{"formula": "trirutile Ta2VO6", "case": "Li replacing vanadium (Li_V), site fraction 1/4", "xc": "r2SCAN+rVV10", "remark": "not the ground state", "total magnetic moment per cell [μ_B]": 8, "maximum local spin moment [μ_B]": 2.051}
{"formula": "monoclinic MgAu2F8", "sg": "P21/c, no. 14", "case": "Ag replacing Mg (Ag_Mg), site fraction 1/4", "xc": "r2SCAN", "total magnetic moment per cell [μ_B]": 1, "maximum local spin moment [μ_B]": 0.561}
{"formula": "3C-AlN", "case": "Mo replacing Al (Mo_Al), site fraction 1/16", "xc": "LDA", "remark": "doubtful: the moment doesn't fit the electron count, so bands are partly filled on this k-mesh", "total magnetic moment per cell [μ_B]": 2.778, "maximum local spin moment [μ_B]": 1.737}
{"formula": "orthorhombic SiSe2", "sg": "Ibam, no. 72", "case": "Mn replacing Si (Mn_Si), site fraction 1/12", "xc": "PBEsol", "total magnetic moment per cell [μ_B]": 3, "maximum local spin moment [μ_B]": 3.257}